Ca2MgPAs (Cmc21); PET-MAD-S 1.6 (machine-learned potential); unit cell volume 488.5 Å³; number of atoms in the cell 20
Cd2TeSe (P-4m2); DFT (r2SCAN); unit cell volume 127.8 Å³; number of formula units Z 1; volume per atom 31.95 Å³